Simulation summary

formula; symmetry; method; remark; magnetic moment [μB per formula unit]
InCrNbO7; P3; r²SCAN+rVV10; -; 0.00
MnO(PO4); C2/c; r²SCAN+U; -; 0.00
LiY2H6; Immm; DFT (r2SCAN); -; 0.00
HfVTi2O8; Cmm2; hybrid DFT (HSE06); another spin order may be lower; 1.00
Mn5Fe5Si6; Amm2; DFT (r2SCAN); -; 24.39
SrWO2N; Pmma; DFT (r2SCAN); -; 0.00
LiNiBO3; Cc; DFT (r2SCAN); another spin order may be lower; 2.00
BaAgSn3; I4mm; DFT (r2SCAN); -; 0.00